Simulation summary

SrRuIr2Ga4 (space group R-3m), 99Ru Mössbauer spectrum
functional: DFT-r2SCAN
Ru Mössbauer shift δ (w.r.t. Ru metal): -0.71 mm/s
nuclear quadrupole coupling constant of ruthenium: -0.23 mm/s
EFG tensor eigenvalue V_zz for Ru: -2.92 ×10²¹ V/m²
η of the EFG at Ru: 0.00

Ba8MnFe3S16 (space group Pm)
functional: r2SCAN+rVV10
remark: the magnetic order is undecided
magnetization M: 0.2 Bohr magnetons per atom

amorphous Sb25Ga16Te53Se6
functional: DFT-r2SCAN
remark: a learned potential made the glass
ε_s: 30.568

La2AgGaS5 (space group Cmc2_1, no. 36)
functional: DFT-HSE06
computed electronic band gap: 2.1 eV

La3Ag2NiGa2Sn (space group Ima2, no. 46)
functional: r2SCAN+rVV10
heat of formation: -0.5 eV per atom

ordered ZnTe0.5Se0.5 (space group P3m1, no. 156), N substitutional on Te (N_Te)
functional: DFT-HSE06
(0/-1) defect level above the top of the valence band: 0.08 eV
(0/-1) defect level below the bottom of the conduction band: 1.42 eV

(NH4)2CrCl5·H2O (space group Pnma, no. 62)
functional: r2SCAN+U+rVV10
c-axis hole effective mass: 2.9 m₀
m_h* along a: 3.1 m₀

Ca4FeO5 (space group C2/m, no. 12)
functional: r2SCAN+U
Fe–O nearest-neighbor distance: 2.14 Å
Ca–O nearest-neighbor distance: 2.30 Å